Simulation summary

Y2MgZn2 (space group P4/mbm) / DFT-r2SCAN / main component Vzz of the EFG tensor at Zn: -1.86 ×10²¹ V/m² / ηQ(Zn): 0.06 / magnitude of e²qQ/h at the Zn site: 5.50 MHz / highest-frequency Zn NQR line: 1.65 MHz
ZrCr3 (space group R-3m) / DFT-r2SCAN / mean Bader effective charge QB of Zr: 1.20 e / mean Bader effective charge QB of Cr: -0.40 e
Li4TmY3Te8 (space group R-3m) / r²SCAN+rVV10 (remark: 4f levels left out) / energy above the convex hull: 1 meV/atom / volumetric mass density: 5.46 g/cc / ΔEf with SOC: -1.512 eV/atom
HfRuIrTl (space group F-43m), cell parameters taken from HfRuIrAl / DFT-r2SCAN / average nearest-neighbor distance: 2.703 Å / avg. NN distance at the Tl site (8 neighbors): 2.703 Å
Sc3Au2Zn2Sn2 (space group Cm) / optB88-vdW (remark: doubtful: it includes the strain energy of another functional's geometry) / formation enthalpy: -0.6 eV/atom
CsNp2F8 (space group C2/m) / DFT-r2SCAN / net magnetization: 0.6 μB per atom
Cs4TlPu3O12 (space group C2/m) / r²SCAN shifted to the HSE06 gap / computed E_onset − Eg: 0.43 eV / threshold energy for direct absorption of 10 per micrometer: 2.71 eV / direct absorption coefficient at 589 nm: 0.00 per μm / ideal solar cell efficiency for a 0.5 μm thick absorber with direct absorption only: 10.6 %
CsDyZnS3 (space group Cmcm) / r²SCAN+rVV10 / formation enthalpy: -1.8 eV/atom